Simulation summary

Cd4SeSTe2 in Pm | SevenNet-0 (machine-learned potential) | unit cell volume: 256.7 Å³ | number of atoms in the cell: 8 | volume per atom: 32.09 Å³
YScAl2O6 in Pmn21, No. 31 | r²SCAN | volume of the unit cell: 195.2 Å³ | number of formula units Z: 2
CoPtZnO4 in Imma | PET-OMat-S (machine-learned potential) | unit cell volume (Z = 4): 322.9 Å³
LaNiGa in P21/c, No. 14 | r²SCAN | cell volume V (12 atoms): 249.1 Å³
YAl3C3 in P63/mmc, No. 194 | r²SCAN | unit cell volume (Z = 2): 175.0 Å³
BaWO3 in Pm-3m, No. 221 | PBEsol | unit-cell volume: 65.38 Å³ | number of formula units Z: 1 | volume per atom: 13.08 Å³
MgCu4Zn in F-43m, No. 216 | HSE06 | unit cell volume (24 atoms): 335.8 Å³
rhombohedral perovskite BiAlO3 | vdW-DF3-opt2 | cell volume (hexagonal axes): 335.0 Å³ | number of formula units Z: 6
Na2CuN in C2/c, No. 15 | HSE06 | volume of the conventional unit cell: 243.4 Å³ | number of formula units Z: 4
CuRhAs in P-62m, No. 189 | PET-OMat-S (machine-learned potential) | conventional cell volume (9 atoms): 132.1 Å³
RbNa2F3 in Immm, No. 71 | SCAN+rVV10 | conventional cell volume: 186.0 Å³ | number of atoms in the cell: 12
NaAgO2 in C2/m, No. 12 | PBEsol | unit cell volume (Z = 2): 104.0 Å³
ZnSnSeTe in P-6m2, No. 187 | rev-vdW-DF2 | unit cell volume: 273.1 Å³ | number of atoms in the cell: 8
TlFeO2 in Ima2, No. 46 | r2SCAN+U | unit-cell volume: 259.7 Å³ | number of formula units Z: 4
Fe5Ga in P4/mmm | r²SCAN | unit cell volume: 72.46 Å³ | number of formula units Z: 1 | volume per atom: 12.08 Å³
Ti3Rh in Fm-3m | r²SCAN (remark: not the ground state; doubtful: the cells may be in different spin or electronic states, so their differences needn't come from the stated change) | cell volume: 251.9 Å³ | number of formula units Z: 4
orthorhombic GeS in Pnma | rev-vdW-DF2 | cell volume V (Z = 4): 167.3 Å³
VMo2 in I4/mmm, No. 139 | SCAN | volume of the conventional unit cell: 88.28 Å³ | number of atoms in the cell: 6
TiTaIr4 in F-43m | MACE-MPA-0 (machine-learned potential) | conventional cell volume (Z = 4): 383.4 Å³
TaMoRu3Ag3 in P-6m2, No. 187 | rev-vdW-DF2 | unit cell volume: 122.4 Å³ | number of atoms in the cell: 8
CuAgI2 in P-4m2 | GFN1-xTB (tight binding) | volume of the unit cell: 130.6 Å³ | number of atoms in the cell: 4
Ca4As2ClI in C2/m, No. 12 | r²SCAN | unit-cell volume: 462.1 Å³ | number of atoms in the cell: 16
ScHfN2 in R-3m, No. 166 | r²SCAN | volume of the unit cell (hexagonal axes, Z = 3): 137.4 Å³
Cs2Rb2CdAs2 in R-3m, No. 166 | r2SCAN+rVV10 | unit cell volume (hexagonal axes): 936.6 Å³ | number of formula units Z: 3
Zn3MnO4 in Pm-3m | MACE-MPA-0 (machine-learned potential) | conventional cell volume (8 atoms): 84.71 Å³
NbVCo6 in R3m | r²SCAN | volume of the conventional unit cell (hexagonal axes): 824.4 Å³ | number of formula units Z: 9
Co8MnS8 in Fm-3m, No. 225 | r²SCAN | unit cell volume: 1004 Å³ | number of atoms in the cell: 68
Cr6Ru in P21/m | r²SCAN | unit cell volume (Z = 10): 926.8 Å³
NbRuSb half-Heusler | PET-OMAD-S (machine-learned potential) | volume of the conventional unit cell (12 atoms): 229.5 Å³
Co4LiIn3 in P4/mmm | r2SCAN+rVV10 | cell volume: 113.0 Å³ | number of atoms in the cell: 8
YGaCO in C2/m | r²SCAN | volume of the unit cell (16 atoms): 218.9 Å³
Cs3KAg2As2 in Pm, No. 6 | PBEsol | unit-cell volume (8 atoms): 270.2 Å³